Simulation summary

Q: What does mTASK give for C17H10N5O8S4 (space group P-1)?
A: The calculated direct band gap is 0.845 eV.

Task: estimate the r2SCAN result for orthorhombic BPd2 (space group Pnnm, No. 58) (under uniaxial strain of +1% in the [001] direction).
Answer: lowest optical phonon frequency at Γ (imaginary shown as negative) 93.51 1/cm

Task: estimate the r2SCAN result for tetragonal Ca2Ge4MgPt3 (space group P-4m2, No. 115).
Answer: bulk modulus 101 GPa

Q: What does optB88-vdW give for orthorhombic AsGa2In2NP2 (space group Pmm2, No. 25) (remark: doubtful: it includes the strain energy of another functional's geometry)?
A: The ΔHf is -0.16 eV/atom.

Q: What does r²SCAN+rVV10 give for AuSn(10-11) deposited on Ca2Ge(100)?
A: The shortest distance across the interface is 2.52 Å.

Task: estimate the SG4 result for a free-standing 2D crystal of monoclinic Pt3Se10Zr2 (space group C2/m, No. 12) (number of layers: 2).
Answer: surface electron affinity χ 4.59 eV

Task: estimate the r²SCAN+U+rVV10 result for rhombohedral GeO3Ti (space group R-3, No. 148).
Answer: 4-phonon to total scattering rate ratio τ_4ph⁻¹/τ_tot⁻¹ for heat-carrying modes (phonon BTE, r2SCAN+U, 300 K) 7.5 %, mean free path at which the normalized cumulative κph reaches 0.5 at 300 K in r²SCAN+U BTE calculations 158.5 nm, κl,avg (300 K, isotopically pure, BTE, r²SCAN+U) 12.08 W/(m K) and increase in lattice thermal conductivity on full isotopic purification at 300 K (dispersion-corrected r2SCAN+U) 1.13 %

Task: estimate the r²SCAN + spin-orbit coupling result for holes in AgBSe2 (space group I-42d).
Answer: (S²σ/τ)_max at T = 300 K 29 ×10¹⁰ W/(m K² s), (S²σ/τ)_max at T = 600 K 68 ×10¹⁰ W/(m K² s) and (S²σ/τ)_max at T = 900 K 94 ×10¹⁰ W/(m K² s)

Task: estimate the r²SCAN with HSE06 band edges result for As vacancy in RuAsTe (space group P21/c) (in the growth that favours it most) (remark: further charges may be stable).
Answer: ΔHf (EF = E_VBM + Eg/2) 2.78 eV

Q: What does r²SCAN + spin-orbit coupling give for negative charge carriers (e⁻) in monoclinic As2BaO7Zn (space group P2_1/c, No. 14)?
A: The (S²σ/τ)_max at T = 300 K is 2.8 ×10¹⁰ W/(m K² s), the (S²σ/τ)_max at T = 600 K is 7.7 ×10¹⁰ W/(m K² s) and the (S²σ/τ)_max at T = 900 K is 14 ×10¹⁰ W/(m K² s).

Q: What does r²SCAN, from the optical spectrum give for monoclinic C2V5 (space group C2/c, No. 15)?
A: The intraband plasma frequency is 2.14 eV.

Q: What does HSE06 give for tetragonal CdN2Si (space group I-42d, No. 122) (biaxial ε∥ = +1.2%, (001) plane)?
A: The lowest optical phonon frequency at Γ (imaginary shown as negative) is 127.1 1/cm.

Q: What does r²SCAN with HSE06 band edges give for the Cl_S defect in trigonal Li4P2S6 (space group P-3m1, No. 164) (6i site at (0.23, 0.77, 0.24), under the growth conditions most favorable for the defect)?
A: The defect formation energy at the valence band maximum (q = +1) is -0.21 eV, the defect formation energy at the valence band maximum (q = 0) is 1.57 eV and the defect formation energy at the valence band maximum (q = -1) is 3.61 eV.

Q: What does r²SCAN with HSE06 band edges give for the O_i defect in monoclinic O3Y2 (remark: further charges may be stable)?
A: The no. of unpaired e⁻ (charge +1) is 1, the no. of unpaired e⁻ (charge 0) is 0.00 and the no. of unpaired e⁻ (charge -2) is 0.00.

Task: estimate the r²SCAN+rVV10 result for amorphous SiOxNy (N/(N+O) = 0.87) (remark: a learned potential made the glass; this method failed its lab check; its conductivities tend to be low).
Answer: thermal conductivity (Allen-Feldman, 100 K) 0.490 W/(m K), thermal conductivity (Allen-Feldman, 150 K) 0.811 W/(m K), thermal conductivity (Allen-Feldman, 200 K) 1.07 W/(m K), thermal conductivity (Allen-Feldman, 250 K) 1.26 W/(m K), thermal conductivity (Allen-Feldman, 400 K) 1.60 W/(m K) and thermal conductivity (Allen-Feldman, 500 K) 1.73 W/(m K)

Q: What does r2SCAN give for the TaGe2/Ge(001) interface?
A: The interfacial energy γ is 1.09 J m-2.

Task: estimate the r2SCAN result for rhombohedral Ag7In2Sr3 (space group R-3m, No. 166).
Answer: average Bader volume of Sr 20.7 Å3, average Bader volume of Ag 24.9 Å3 and average Bader volume of In 24.1 Å3

Task: estimate the r2SCAN result for an orthorhombic CrNbP(001) slab (space group Pnma, No. 62) (Cr-terminated, with P beneath).
Answer: outward relaxation of surface Cr atoms relative to the slab center 0.10 Å

Q: What does r2SCAN give for LaNiCu2Zn (space group Imm2)?
A: The density of states at the Fermi energy is 0.50 per eV per atom.

Q: What does GW (G0W0@r²SCAN) give for InSiTe (space group R-3m)?
A: The calculated Eg (direct) is 1.24 eV, the renormalisation factor Z at the valence-band maximum is 0.77, the CBM quasiparticle weight Z is 0.76, the calculated electronic band gap Eg with SOC included is 1.12 eV and the calculated minimum direct band gap with spin-orbit coupling is 1.12 eV.

Task: estimate the r2SCAN result for monoclinic Cl4Na2O2Pu (space group C2/m, No. 12).
Answer: electron effective mass mn* (density of states) 14 m0, electron effective density of states (Nc) at 300 K 1.3e+21 per cm³, energy offset of the next same-spin conduction band 0.07 eV, energy of the opposite-spin conduction band minimum above the CBM 0.30 eV, effective mass of a hole (m*h) 2.8 m0 and effective hole mass for density of states calculations 2.3 m0

Task: estimate the r²SCAN+rVV10 with HSE06 band edges result for the O_Te defect in 2H-Te2W (space group P6_3/mmc, No. 194) (in the growth regime where the defect forms most readily).
Answer: ΔHf (EF = E_VBM + Eg/2) 1.25 eV

Task: estimate the SG4 result for orthorhombic BCNb4 (space group Fdd2, No. 43) (remark: doubtful: it includes the strain energy of another functional's geometry).
Answer: mixing enthalpy with respect to Pnnm Nb2C and Pnnm Nb2B -6.136 meV per atom

Task: estimate the r2SCAN result for cubic BHfRu3 (space group Pm-3m, No. 221).
Answer: absorption cross section per unit volume of a small sphere in water from 400 to 700 nm 5.1 μm²/μm³ and absorption cross section per unit volume of a small sphere in water from 700 to 1350 nm 6.5 μm²/μm³